Simulation summary

| crystal | symmetry | method | remark | result |
|---|---|---|---|---|
| Sr2AgCu2V3O12 | I41/a | r²SCAN | the magnetic order is undecided | largest atomic moment 0.68 μB; magnetisation 0.00 T; lead of parallel spins over the best other order 0.0 meV per magnetic atom |
| tetragonal Ca2LaZn3 | P4/mmm | r²SCAN | - | elastic constant (C11) 56.3 GPa; elastic constant (C12) 30.5 GPa; elastic constant (C13) 29.5 GPa; elastic constant (C33) 58.3 GPa; elastic constant (C44) 29.1 GPa; elastic constant (C66) 33.2 GPa |